First-principles data

r2SCAN with spin–orbit coupling gives free holes in eta-Ta2N3 (remark: The undoped crystal's own electrons and holes change the coefficient by 10 μV/K or more up to 10²¹ per cm³ at 300 K, up to 10²¹ at 600 K and up to 10²¹ at 900 K, and the second set's often at heavier doping and lower temperature too. Those values hang on the overlap, and on giving electrons and holes the same relaxation time. r2SCAN can close a real gap. HSE06 gives these bands no gap) a highest power factor over relaxation time (300 K) of 0.31 ×10¹⁰ W/(m K² s), a highest power factor over relaxation time (600 K) of 1.5 ×10¹⁰ W/(m K² s) and a highest power factor over relaxation time (900 K) of 3.8 ×10¹⁰ W/(m K² s).

r2SCAN with spin–orbit coupling gives CB electrons in Bi2O2(SO3) (P1) a highest power factor over relaxation time (300 K) of 3.9 ×10¹⁰ W/(m K² s), a highest power factor over relaxation time (600 K) of 11 ×10¹⁰ W/(m K² s) and a highest power factor over relaxation time (900 K) of 20 ×10¹⁰ W/(m K² s).

HSE06 with spin–orbit coupling predicts that CB electrons in ordered Hg0.5Cd0.5Te0.5S0.5 (R3m) has a highest power factor over relaxation time (600 K) of 2.6 ×10¹⁰ W/(m K² s) and a highest power factor over relaxation time (900 K) of 5.4 ×10¹⁰ W/(m K² s).

HSE06 with spin–orbit coupling gives CB electrons in SrAg2MgF6 (P21/c) a highest power factor over relaxation time (300 K) of 3.0 ×10¹⁰ W/(m K² s), a highest power factor over relaxation time (600 K) of 8.4 ×10¹⁰ W/(m K² s) and a highest power factor over relaxation time (900 K) of 15 ×10¹⁰ W/(m K² s).